Task: estimate the r²SCAN result for amorphous AlSiON (19.3 at.% Al, 19.3 at.% Si, 49.1 at.% O and 12.3 at.% N) (remark: a learned potential made the glass).
Answer: calculated gap with tail states 3.733 eV

Q: What does HSE06 give for amorphous magnesium aluminum silicon yttrium oxide (Al/(Mg+Al+Si+Y) = 0.31, Si/(Mg+Al+Si+Y) = 0.18, Y/(Mg+Al+Si+Y) = 0.16) (remark: a learned potential made the glass)?
A: The calculated gap with tail states is 5.155 eV.

Task: estimate the HSE06 result for amorphous MgSiON (28.4 at.% Mg, 16 at.% Si, 46.2 at.% O and 9.5 at.% N) (remark: a learned potential made the glass).
Answer: calculated gap with tail states 4.220 eV

Task: estimate the HSE06 result for amorphous Si65Ta13Y12Al10 oxide (remark: a learned potential made the glass).
Answer: calculated gap with tail states 5.140 eV

Q: What does HSE06 give for amorphous silicon magnesium oxide (Mg/(Si+Mg) = 0.38) (remark: a learned potential made the glass)?
A: The calculated gap with tail states is 5.514 eV.